Calculated properties

| compound | symmetry | system | theory | remark | result |
|---|---|---|---|---|---|
| triclinic C10H9ClN2O | P-1 | - | r²SCAN+rVV10 | - | electron DOS mass m_de 3.6 m0; effective conduction band density of states (300 K) 1.7e+20 cm^-3; energy difference between the first and second conduction bands 0.12 eV; valence-band hole effective mass 12 m0; m_dh* 7.4 m0; effective density of states for holes at T = 300 K 5.1e+20 cm^-3 |
| orthorhombic HgBrI | Cmc21 | - | rev-vdW-DF2 | - | onset of the high-absorption region (α ≥ 10/μm) 2.455 eV; optical reflectance for 589 nm light 24.08 %; optical constant n at 589 nm 2.924; optical extinction coefficient at a wavelength of 589 nm 0.089; optical constant n at 193 nm 1.608; optical extinction coefficient at a wavelength of 193 nm 1.751 |
| rhombohedral titanium(III) fluoride | - | - | r²SCAN+D4 | - | theoretical bandgap energy 0.24 eV |
| rhombohedral V8TaZr3 | R3m | - | DFT-r2SCAN | - | m(Ta) -0.16 μB |
| trigonal NaKCsP | P-3m1 | - | DFT-r2SCAN | - | bulk modulus K 12 GPa |
| tetragonal Cu2AgPS4 | I-42m | (101) surface plane | DFT-r2SCAN | - | surface energy γ 0.37 J/m2 |
| alpha-AuTi | - | +1.6% uniaxial strain along [001] | DFT-r2SCAN | - | mean ε_trans -0.628 % |
| CoFeSb4O12 | Cmmm | - | r²SCAN+U | - | Sb 5p orbital occupancy per atom 1.1; band center ε_5p − E_VBM of occupied Sb states -6.73 eV; O 2p orbital occupancy per atom 5.1; band center ε_2p − E_VBM of occupied O states -4.53 eV |
| Si3N4 (silicon nitride) | - | diffusion of interstitial S, β-phase, 2- charge state | RPA+ on HSE06's orbitals | this method missed its lab check | migration barrier along [0 0 1] 0.09 eV |
| triclinic Pb2UO10P2 | P-1 | - | DFT-r2SCAN | - | elastic stiffness C45 -4.0 GPa; elastic stiffness C46 -3.4 GPa; elastic stiffness C56 -4.0 GPa |
| orthorhombic InNi2Tm2 | Cmmm | - | DFT-r2SCAN | - | imaginary part of the interband dielectric function at 0.5 eV 69; imaginary part of the interband dielectric function at 0.75 eV 45; imaginary part of the interband dielectric function at 1 eV 28; imaginary part of the interband dielectric function at 1.25 eV 21; imaginary part of the interband dielectric function at 1.5 eV 23; imaginary part of the interband dielectric function at 2 eV 15 |
| BaLa2PdO5 | P4/mbm | at 600 K | DFT-r2SCAN | - | 100 × F_cubic/F_harmonic at classical thermal displacements 22; four-phonon share of heat-carrying phonon scattering in per cent 21; percentage contribution of tunneling to thermal conductivity 36 |